DFT results

amorphous Zr41Hf37Ge22 oxide by r²SCAN+rVV10 (remark: a learned potential made the glass) => vibrational entropy at 300 K 2.30 k_B per atom, zero-point vibrational energy 70.5 meV per atom
amorphous Al64Zn36 oxide by r²SCAN+rVV10 (remark: a learned potential made the glass) => vibrational entropy at 300 K 2.01 k_B per atom, zero-point vibrational energy 80.8 meV per atom
amorphous SiB2C17 (3.046 g/cm3) by r²SCAN+rVV10 (remark: a learned potential made the glass) => vibrational entropy at 300 K 0.570 k_B per atom, zero-point vibrational energy 156 meV per atom
amorphous Sn57Zn27Mg16 oxide by r²SCAN+rVV10 (remark: a learned potential made the glass) => vibrational entropy at 300 K 2.42 k_B per atom, zero-point vibrational energy 66.6 meV per atom
amorphous Ge28Te62Se10 by r²SCAN+rVV10 (remark: a learned potential made the glass) => vibrational entropy at 300 K 5.63 k_B per atom, zero-point vibrational energy 21.0 meV per atom
amorphous Sn–In–Si–O (25.5 at.% Sn, 6.5 at.% In, 2.4 at.% Si and 65.6 at.% O) by r²SCAN+rVV10 (remark: a learned potential made the glass) => vibrational entropy at 300 K 2.36 k_B per atom, zero-point vibrational energy 70.2 meV per atom
FeCoTa glass (atomic ratio Fe:Co:Ta = 76:13:11) by DFT-r2SCAN (remark: a learned potential made the glass; some cells are partly ordered) => vibrational entropy at 300 K 3.73 k_B per atom, zero-point vibrational energy 35.0 meV per atom
amorphous Nb–Si–Ta–O (20.6 at.% Nb, 6.5 at.% Si, 2.4 at.% Ta and 70.5 at.% O) by r²SCAN+rVV10 (remark: a learned potential made the glass; the cells have voids) => vibrational entropy at 300 K 2.21 k_B per atom, zero-point vibrational energy 78.3 meV per atom